Computed values

Within r2SCAN with HSE06 band edges, a nitrogen substitutional on oxygen (NO) in Li2PdO2 [Immm] is found to have a unpaired electrons (charge +1) of 0.00, a unpaired electrons (charge 0) of 1 and a unpaired electrons (charge -1) of 0.00.

Within r2SCAN+rVV10 with HSE06 band edges, a silicon vacancy (VSi) in Cu2MgSiTe3S [Cm] is found to have a unpaired electrons (charge +2) of 0.00, a unpaired electrons (charge -1) of 1 and a unpaired electrons (charge -3) of 1.

Within r2SCAN with HSE06 band edges, a selenium vacancy (VSe) in dzharkenite (iron diselenide) is found to have a unpaired electrons (charge +1) of 3 and a unpaired electrons (charge 0) of 0.00.

A nitrogen substitutional on selenium (NSe) in 3R-tungsten diselenide [R3m] (crystallographic site 3a located at 0, 0, 0.25) was studied in r2SCAN+rVV10 with HSE06 band edges, where its unpaired electrons (charge 0) equals 1 and its unpaired electrons (charge -1) equals 0.00.

Within r2SCAN with HSE06 band edges, a bismuth vacancy (VBi) in Bi6Ti3TeO18 [P1] (crystallographic site 1a located at 0.28, 0.48, 0.61) is found to have a unpaired electrons (charge +1) of 0.00, a unpaired electrons (charge 0) of 1, a unpaired electrons (charge -1) of 0.00 and a unpaired electrons (charge -3) of 0.00.

Within r2SCAN with HSE06 band edges, an aluminum substitutional on silicon (AlSi) in olivine-type Mg2SiSe4 (remark: further charges may be stable) is found to have a unpaired electrons (charge 0) of 1 and a unpaired electrons (charge -1) of 0.00.

Within r2SCAN with HSE06 band edges, Al on Sn's site in Ca2SnO4 [Pbam] is found to have a unpaired electrons (charge +3) of 0.00, a unpaired electrons (charge +2) of 1, a unpaired electrons (charge +1) of 0.00, a unpaired electrons (charge 0) of 1 and a unpaired electrons (charge -1) of 0.00.

A lanthanum substitutional on barium (LaBa) in Ba2WO3F4 [Cc] (crystallographic site 4a located at 0, 0.12, 0) was studied in r2SCAN with HSE06 band edges (remark: further charges may be stable), where its unpaired electrons (charge +1) equals 0.00 and its unpaired electrons (charge 0) equals 1.

Within r2SCAN with HSE06 band edges, a cadmium vacancy (VCd) in CdZn4Se5 [R3m] (remark: further charges may be stable) is found to have a unpaired electrons (charge 0) of 2, a unpaired electrons (charge -1) of 1 and a unpaired electrons (charge -2) of 0.00.

A titanium vacancy (VTi) in ZrTiO4 (zirconium titanate) [P2/c] was studied in r2SCAN with HSE06 band edges, where its unpaired electrons (charge +4) equals 2, its unpaired electrons (charge +2) equals 0.00, its unpaired electrons (charge +1) equals 1, its unpaired electrons (charge 0) equals 0.00 and its unpaired electrons (charge -4) equals 0.00.

Within r2SCAN with HSE06 band edges, a fluorine interstitial (F_{i}) in ScInF4 [C2/c] is found to have a unpaired electrons (charge +1) of 0.00, a unpaired electrons (charge 0) of 1 and a unpaired electrons (charge -1) of 0.00.

Within r2SCAN with HSE06 band edges, Y on Ca's site in SrCaF4 [R-3m] (remark: further charges may be stable) is found to have a unpaired electrons (charge +1) of 0.00 and a unpaired electrons (charge 0) of 1.

A rubidium vacancy (VRb) in Rb2Mg5As4 [Cmcm] was studied in r2SCAN+rVV10 with HSE06 band edges (remark: further charges may be stable), where its unpaired electrons (charge 0) equals 1 and its unpaired electrons (charge -1) equals 0.00.

Within r2SCAN with HSE06 band edges, an aluminum substitutional on zirconium (AlZr) in NaRhZrO4 [Imma] (remark: further charges may be stable) is found to have a unpaired electrons (charge 0) of 1 and a unpaired electrons (charge -1) of 0.00.

An arsenic substitutional on sulfur (AsS) in hexagonal gallium(II) sulfide was studied in r2SCAN+rVV10 with HSE06 band edges, where its unpaired electrons (charge 0) equals 1 and its unpaired electrons (charge -1) equals 0.00.

A selenium interstitial (Se_{i}) in CdZn3Se4 [Amm2] was studied in r2SCAN+rVV10 with HSE06 band edges, where its unpaired electrons (charge +1) equals 1 and its unpaired electrons (charge 0) equals 0.00.

Within r2SCAN with HSE06 band edges, a gallium antisite on the copper site (GaCu) in delafossite copper gallium oxide (remark: further charges may be stable) is found to have a unpaired electrons (charge +2) of 0.00, a unpaired electrons (charge +1) of 1 and a unpaired electrons (charge 0) of 0.00.

Sr on Sc's site in Sr2ScSbO6 [P21/c] was studied in r2SCAN with HSE06 band edges (remark: further charges may be stable), where its unpaired electrons (charge 0) equals 1 and its unpaired electrons (charge -1) equals 0.00.

N on S's site in HgCdS2 [Pmn21] (site 2a at 0 0.42 0.12) was studied in r2SCAN+rVV10 with HSE06 band edges, where its unpaired electrons (charge +3) equals 2, its unpaired electrons (charge +2) equals 1, its unpaired electrons (charge +1) equals 0.00 and its unpaired electrons (charge -1) equals 0.00.

Within r2SCAN with HSE06 band edges, a substitutional Eu impurity at the Sc site in calcite-type ScBO3 is found to have a unpaired electrons (charge +1) of 5, a unpaired electrons (charge 0) of 6 and a unpaired electrons (charge -1) of 7.

A fluorine substitutional on sulfur (FS) in pyrite-type ruthenium disulfide [Pa-3] was studied in r2SCAN with HSE06 band edges, where its unpaired electrons (charge +1) equals 0.00 and its unpaired electrons (charge 0) equals 1.

Within r2SCAN with HSE06 band edges, N on O's site in RbZr2(PO4)3 [R-3c] (site 36f at 0.05 0.21 0.2) is found to have a unpaired electrons (charge +1) of 2, a unpaired electrons (charge 0) of 1 and a unpaired electrons (charge -1) of 0.00.

Nb vacancy in AgNb3O8 [Ibam] (site 8j at 0.25 0.23 0) was studied in r2SCAN with HSE06 band edges, where its unpaired electrons (charge +1) equals 0.00, its unpaired electrons (charge 0) equals 1, its unpaired electrons (charge -2) equals 1, its unpaired electrons (charge -3) equals 0.00 and its unpaired electrons (charge -5) equals 0.00.

Cu on Ba's site in rhombohedral BaTiO3 [R3m] was studied in r2SCAN with HSE06 band edges, where its unpaired electrons (charge +1) equals 0.00, its unpaired electrons (charge 0) equals 1 and its unpaired electrons (charge -1) equals 0.00.